DFT results

Formula  Space group  Method  Remark  Computed absorption threshold measured from the band-gap energy [eV]  Direct-transition absorption onset at α = 10 × 10⁴ cm⁻¹ [eV]  α at 589 nm (direct transitions only) [per μm]  Maximum theoretical PV efficiency for a 0.5-micrometer-thick absorber (direct absorption only) [%]
Fr3Hg2F9  P-3m1  r2SCAN shifted to the HSE06 gap  -  0.00  0.70  17  12.5
CaAg2GeS4  #121  r2SCAN shifted to the HSE06 gap  -  1.57  3.40  0.12  4.4
CsPuSnI6  #149  r2SCAN+rVV10 shifted to the HSE06 gap  -  0.10  4.37  0.00  8.2
MgMn3CrO8  C2/m  r2SCAN+U shifted to the HSE06 gap  -  0.60  4.23  0.00  9.3
KAgScBr6  #5  r2SCAN+rVV10 shifted to the HSE06 gap  -  0.12  1.24  19  24.8
CrW2Se2S4  #160  r2SCAN+rVV10 shifted to the HSE06 gap  -  0.71  0.83  14  0.1
Rb2N2Cl  #12  r2SCAN+rVV10 shifted to the HSE06 gap  -  0.35  1.80  42  18.7
Cs4AsH  #15  r2SCAN+rVV10 shifted to the HSE06 gap  -  0.25  1.73  28  26.1
CaHo2S4  #62  r2SCAN shifted to the HSE06 gap  4f levels left out  0.80  3.88  0.00  3.1
Li4CeY3S8  #166  r2SCAN shifted to the HSE06 gap  -  0.43  5.36  0.00  5.9
Sr2YCoO6  #139  r2SCAN+U shifted to the HSE06 gap  -  0.21  2.43  2.4  19.5
CdZnSe2  #62  r2SCAN+rVV10 shifted to the HSE06 gap  -  0.37  3.18  3.1  18.9
Ca2LaAgS4  P2/m  r2SCAN shifted to the HSE06 gap  -  1.14  3.75  0.00  2.6
RbKSn2Bi2  P3m1  r2SCAN shifted to the HSE06 gap + SOC  -  0.09  1.18  38  0.4
LaUO2Cl2  P4mm  r2SCAN+U shifted to the HSE06 gap  -  0.33  3.25  0.00  11.6
Ag8TiS6  #33  r2SCAN shifted to the HSE06 gap  -  0.24  2.37  4.0  24.2